Formula, Symmetry, Theory, Remark, Magnetic moment per formula unit [μB]
Co3Ir, Pmm2, GGA-PBEsol, -, 4.73
CoFe, Cmmm, vdW-DF, -, 4.27
Cs2LiSbCl6, Fm-3m, r2SCAN+rVV10, -, 0.00
VW2Mo2, C2/m, r2SCAN meta-GGA, -, 0.00
AgMgAlF6, P4/nmm, r2SCAN meta-GGA, -, 0.00
MoFe6Sb4, I4mm, r2SCAN meta-GGA, -, 16.17
CaMnSn, P-62m, r2SCAN meta-GGA, -, 0.00
ScAuCo4, F-43m, r2SCAN-L, -, 5.65
Ru3Ge, Fm-3m, PBEsol+SOC, another spin order may be lower, 1.54
Na4Cr3FeO8, C2, r2SCAN meta-GGA, another spin order may be lower, 2.00
Ni2Cu, P-3m1, r2SCAN meta-GGA, -, 1.27
Mg3V2O5, C2/m, HSE06 hybrid DFT, -, 0.00